Simulation summary

formula & space group & case & method & remark & result & expt. \\
\hline
W18O49 & P2/m & - & vdW-DF2 & - & E$_{form}$ -2.48 eV/atom & formation enthalpy = -13800 kJ/mol (monoclinic) \\
TiMo$_{4}$Al & C2/m & - & r2SCAN & - & nearest-neighbour spacing d(Mo–Mo) 2.61 Å; minimum titanium–molybdenum bond distance d$_{min}$ 2.72 Å; minimum molybdenum–aluminum bond distance d$_{min}$ 2.75 Å & - \\
Mg$_{5}$ZnO$_{6}$ & R32 & B substituting for Zn, 1/4 substitution & MACE-MPA-0 (machine-learned potential) & - & energy of substitution 0.18 eV & - \\
BaSrZn$_{2}$O$_{2}$Se$_{2}$ & P3m1 & K substituting for Ba & r2SCAN with HSE06 band edges & further charges may be stable & 300 K emission peak width (FWHM) for capture of a CBM electron by the 0 charge state 0.45 eV & - \\
MgInGaO$_{4}$ & Imma & - & r2SCAN & - & ⟨q$_{Bader}$⟩(Mg) 1.75 e; ⟨q$_{Bader}$⟩(In) 1.94 e; ⟨q$_{Bader}$⟩(Ga) 1.93 e; ⟨q$_{Bader}$⟩(O) -1.41 e & - \\
Y$_{4}$C$_{7}$ & P2$_{1}$/c & - & r2SCAN & - & elastic tensor component C$_{46}$ -1.9 GPa & - \\
K$_{2}$YAcTe$_{4}$ & P2/m & - & r2SCAN+rVV10 & - & volume per atom 37.9 Å³/atom & - \\
AlVO4 & C2221 & electrons & r2SCAN + spin-orbit coupling & - & peak relaxation-time-normalized power factor at room temperature 18 ×10¹⁰ W/(m K² s); peak relaxation-time-normalized power factor at 600 K 25 ×10¹⁰ W/(m K² s); peak relaxation-time-normalized power factor at 900 K 24 ×10¹⁰ W/(m K² s) & - \\
SrCuSbS$_{3}$ & P2$_{1}$/m & - & r2SCAN & - & electron DOS mass m$_{de}$ 1.1 mₑ; 300 K effective density of conduction-band states N$_{C}$ 3e+19 cm^-3; energy separation between the two lowest conduction bands 0.36 eV; effective mass of holes 1.6 mₑ; m*$_{DOS}$,h 5.2 mₑ; effective density of states in the valence band at room temperature 3e+20 cm^-3 & - \\
Al$_{2}$Se$_{2}$S & Imm2 & at 300 kelvin & r2SCAN+rVV10 & - & lattice contribution to the thermal conductivity parallel to a 20 W/(m·K); b-axis lattice thermal conductivity 10 W/(m·K); phonon thermal conductivity parallel to c 8.9 W/(m·K) & - \\
Li$_{5}$PS & P4/mmm & - & BEEF-vdW & - & volume per atom 14.0 Å³/atom & - \\
Ca$_{2}$MnNbO$_{6}$ & P2$_{1}$/m & - & r2SCAN+U & - & electron DOS mass m$_{de}$ 3.9 mₑ; 300 K effective density of conduction-band states N$_{C}$ 2e+20 cm^-3; spacing of the two lowest conduction bands in the spin channel of the CBM 1.02 eV; effective mass of holes 5.8 mₑ; m*$_{DOS}$,h 5.6 mₑ; effective density of states in the valence band at room temperature 3.4e+20 cm^-3 & - \\
LiCuZrSe$_{3}$ & P2$_{1}$/m & - & r2SCAN shifted to the HSE06 gap & - & refractive index at 38° from [001] at a wavelength of 589 nm 3.06; index of refraction for b-polarized light (589 nm) 3.65; refractive index at 589 nm in a direction 52° from the a axis 3.66 & - \\
LiPuH$_{2}$Cl$_{8}$ & P-1 & - & r2SCAN+rVV10 & - & electron occupation of the 6d subshell per plutonium atom 2.5; electron occupation of the 5f subshell per plutonium atom 4.8; centre of gravity of the occupied Pu 5f states with respect to the top of the valence band -1.29 eV; electron occupation of the 1s subshell per hydrogen atom 0.4; centre of gravity of the occupied H 1s states with respect to the top of the valence band -4.84 eV; electron occupation of the 3p subshell per chlorine atom 5.3 & - \\
Ti$_{6}$Ga$_{2}$C & P4/mmm & - & PET-MAD-S 1.6 (machine-learned potential) & - & lowest optical-branch frequency at the BZ center (negative for an imaginary mode) 125.2 cm^-1 & - \\
Nb4N3 & Fmmm & - & TM & - & N(E) within ~0.4 eV of E$_{F}$ 0.399 states/eV per atom & - \\
Cs$_{2}$AgSrF$_{6}$ & I4/mmm & - & r2SCAN & - & net magnetic moment μ 0.00 Bohr magnetons per atom & - \\
MgPd$_{8}$Sn$_{2}$ & Immm & - & r2SCAN & - & E$_{form}$ -0.49 eV/atom & - \\
Hf$_{2}$MnPd & P4/mmm & - & r2SCAN & - & N(E$_{F}$) with SOC 0.57 per eV per atom & - \\
A15 V3Ge & Pm-3n & - & PBEsol & - & lowest optical-branch frequency at the BZ center (negative for an imaginary mode) 129.6 cm^-1 & - \\
InGa$_{2}$Al$_{3}$As$_{6}$ & R3 & - & r2SCAN & - & volume per atom 23.7 Å³/atom & - \\
InP/In0.4375Al0.5Ga0.0625As on InP(001) & - & - & HSE06 + spin-orbit coupling & - & conduction band offset of In$_{0.4375}$Al$_{0.5}$Ga$_{0.0625}$As with respect to InP 0.217 eV; valence band offset of InP with respect to In$_{0.4375}$Al$_{0.5}$Ga$_{0.0625}$As -0.206 eV; computed band gap of InP 1.384 eV; computed band gap of In$_{0.4375}$Al$_{0.5}$Ga$_{0.0625}$As 1.396 eV & - \\
Sn5Se4Te & I4/mmm & - & LDA & doubtful: it includes the strain energy of another functional's geometry & E$_{form}$ -0.42 eV/atom & - \\
(1 3 0) CaReO$_{4}$Cl·2H$_{2}$O surface & Cmcm & O (out of ReO$_{4}$) termination above ClH$_{2}$, ReO$_{3}$ (out of ReO$_{4}$) and Ca & r2SCAN & - & surface energy per unit area 0.28 J m⁻² & - \\